Calculations on a-Si0.16Te0.84 with r²SCAN+rVV10 (remark: a learned potential made the glass; this method failed its lab check; its conductivities tend to be low) yield a Allen-Feldman thermal conductivity (100 K) of 0.116 W/(m K), a Allen-Feldman thermal conductivity (150 K) of 0.120 W/(m K), a Allen-Feldman thermal conductivity (200 K) of 0.122 W/(m K), a Allen-Feldman thermal conductivity (250 K) of 0.123 W/(m K), a Allen-Feldman thermal conductivity (400 K) of 0.124 W/(m K) and a Allen-Feldman thermal conductivity (500 K) of 0.124 W/(m K).

Calculations on tetragonal Rb2SeBr4 [I4/mmm] with r²SCAN+rVV10 yield an electron mass (in the ab plane) of 0.46 m_e and an electron mass (along c) of 29 m_e.

Calculations on monoclinic Cd2SnSe3S [Cc] with r2SCAN meta-GGA yield a volume of 28.8 Å³ per atom.

With PBEsol+DMFT, we obtain for hexagonal cobalt nitride (Co3N) [P6322] a largest lasting moment of a d shell in the paramagnet of 0.517 μB, a largest instantaneous moment of a d shell of 1.553 μB and a mass enhancement of the quasiparticles of 2.054.

Calculations on tetragonal intermetallic Sc3RuAg2 [P4/mmm] with DFT (PBEsol) yield an elastic constant C33 of 135.6 GPa, an elastic constant C44 of 49.10 GPa, a Poisson's ratio (Hill average) of 0.330, a longitudinal speed of sound in a polycrystal of 4.856 km/s, a transverse speed of sound in a polycrystal of 2.447 km/s and an elastic Debye temperature of 311.0 K.

Calculations on a (001) slab of monoclinic KDy(C2O4)(SO4)·H2O [P21/c] (top layer O, then 2 H (out of DyH2), O, S, 2 O, O, Dy (out of DyH2) and O, from the bulk band edges) with HSE06 hybrid DFT (remark: 4f levels left out) yield a surface ionization energy of 8.87 eV.

Calculations on a (100) slab of tetragonal radium calcium titanium oxide (RaCa3Ti4O12) [I4mm] with band alignment in G0W0 (on r²SCAN's bands) (remark: from the mean of two faces 2.6 eV apart; about 1.2 eV more on a face of like energy; a learned potential puts a cut that couldn't be used 0.12 J/m² lower) yield a surface ionisation energy by G0W0 at the most stable face of 6.00 eV and a surface electron affinity by G0W0 of 1.80 eV.

With DFT (PBEsol), we obtain for cubic intermetallic TaIrZn2 [F-43m] a volume of 14.6 Å³ per atom.